{"formula": "C7H5Br2NO2", "sg": "P-1", "xc": "r2SCAN+rVV10", "shortest H–O bond length [Å]": 0.98, "shortest C–H bond length [Å]": 1.08, "shortest C–N bond length [Å]": 1.28, "shortest C–O bond length [Å]": 1.34, "shortest C–C distance [Å]": 1.38, "shortest C–Br bond length [Å]": 1.89}
{"formula": "NaAgCdF4", "sg": "Imma", "xc": "r²SCAN", "mean Bader basin volume V_Bader of Na [Å^3]": 7.9, "mean Bader basin volume V_Bader of Ag [Å^3]": 24.0, "mean Bader basin volume V_Bader of Cd [Å^3]": 14.7, "mean Bader basin volume V_Bader of F [Å^3]": 15.8}